Computed values

Cs3Tl2Br7 in I4/mmm / r2SCAN+rVV10 / electrons per atom (filled shells, Cs 5p) 6.0 / band centre from the Fermi level (filled shells, Cs 5p) -8.21 eV / electrons per atom (filled shells, Tl 6s) 1.5 / band centre from the Fermi level (filled shells, Tl 6s) -5.32 eV / electrons per atom (filled shells, Tl 6p) 1.3 / electrons per atom (filled shells, Br 4p) 5.5
Sr2ScAlS5 in Cmc2_1, #36 / HSE06 / calculated band gap 2.97 eV